Simulation summary

We ran r²SCAN on ordered W0.75Mo0.25 [Fm-3m, cubic] and found that its unit-cell volume is 253.1 Å³ and its number of atoms in the cell is 16.
When OsZrP [P-62m, hexagonal] is calculated with r²SCAN, the unit-cell volume (9 atoms) is 138.1 Å³.
When Ti3Rh2NiGa2Al [Amm2] is calculated with SevenNet-0 (machine-learned potential), the unit-cell volume (Z = 2) is 265.2 Å³ and the volume per atom is 14.73 Å³.
We ran r²SCAN on V2PuO7 [Cmc21, orthorhombic] and found that its unit-cell volume is 476.4 Å³ and its number of formula units Z is 4.
We ran r²SCAN on Zr6RhSe2 [P-62m] and found that its unit-cell volume is 179.5 Å³ and its number of atoms in the cell is 9.
When yttrium dialuminide [I41/amd, tetragonal] is calculated with r²SCAN, the unit-cell volume (Z = 4) is 271.3 Å³.
When chromium(III) oxychloride [Pmmn, orthorhombic] is calculated with r2SCAN+D4, the unit-cell volume is 95.10 Å³, the number of atoms in the cell is 6 and the volume per atom is 15.85 Å³.
When α-NaAlO2 [R-3m] is calculated with r²SCAN, the unit-cell volume (hexagonal axes) is 112.7 Å³ and the number of formula units Z is 3.
We ran PET-MAD-S 1.6 (machine-learned potential) on Mg2HfBiO6 [R3] and found that its unit-cell volume (hexagonal axes, Z = 3) is 358.5 Å³.
When cadmium metasilicate [C2/m, monoclinic] is calculated with PBE+D3(BJ), the unit-cell volume is 242.9 Å³ and the number of atoms in the cell is 20.
We ran revTPSS on indium suboxide [Pn-3m, cubic] and found that its unit-cell volume (Z = 2) is 128.4 Å³.
When cubic germanium selenide is calculated with rSCAN, the unit-cell volume (8 atoms) is 177.0 Å³ and the volume per atom is 22.12 Å³.
When Ti2SnN [P63/mmc] is calculated with PBEsol, the unit-cell volume (Z = 2) is 113.2 Å³.
We ran r²SCAN on MoWGe2Si2 [Amm2, orthorhombic] and found that its unit-cell volume is 170.5 Å³ and its number of formula units Z is 2.
We ran r²SCAN on ordered Hf0.2Ti0.8B [I4/m, tetragonal] and found that its unit-cell volume (20 atoms) is 242.4 Å³ and its volume per atom is 12.12 Å³.
We ran OFR2 on wurtz-stannite GaCd2AgS4 and found that its unit-cell volume is 368.3 Å³ and its number of atoms in the cell is 16.
When Al2Na2TeS3 [C2, monoclinic] is calculated with r2SCAN+rVV10, the unit-cell volume (16 atoms) is 391.5 Å³ and the volume per atom is 24.47 Å³.
We ran r²SCAN on Sm3Ru [Pnma] and found that its unit-cell volume (Z = 4) is 450.1 Å³.
We ran r²SCAN on Pt5Ga3 [Cmmm] and found that its unit-cell volume is 237.9 Å³, its number of atoms in the cell is 16 and its volume per atom is 14.87 Å³.
When L12 Pt3Sn [Pm-3m] is calculated with LDA, the unit-cell volume is 63.04 Å³ and the number of formula units Z is 1.
We ran PBEsol on ordered Sn0.375Si0.625 [P-43m, cubic] and found that its unit-cell volume (8 atoms) is 200.2 Å³.
We ran AM05 on Ruddlesden-Popper Ba2ZrO4 [I4/mmm] and found that its unit-cell volume is 233.5 Å³ and its number of formula units Z is 2.
We ran r2SCAN+rVV10 on Bi2CoTe5 [P1] and found that its unit-cell volume is 2474 Å³ and its number of formula units Z is 10.
When K2NiF4-type MgRb2F4 [I4/mmm, tetragonal] is calculated with vdW-DF3-opt2, the unit-cell volume (Z = 2) is 227.1 Å³.